* ClNaO₂ [#63]: HSE06+BSE ground-state direct-exciton binding energy 2.958 eV, EX (lowest bright state) 3.840 eV
* GaLi₅N₄Zn₂(123) slab [#82]: r2SCAN (remark: may be polar) γ_surf 1.2 J/m²
* MgZn(SO4)2 [P21/c], electrons: HSE06 with spin–orbit coupling thermopower at 900 K for a doping level of 1e+18 cm⁻³ -559 μV K⁻¹, thermopower at 900 K for a doping level of 1e+19 cm⁻³ -362 μV K⁻¹, thermopower at 900 K for a doping level of 1e+20 cm⁻³ -177 μV K⁻¹
* AuKNa₂S₂ [#58]: r²SCAN+rVV10 shifted to the HSE06 gap long-wavelength refractive index 2.06, high-frequency dielectric constant 4.24, refractive index at 589 nm 2.15, Δn (long-wavelength limit) 0.269, optical anisotropy Δn (589 nm) 0.312, Abbe value 16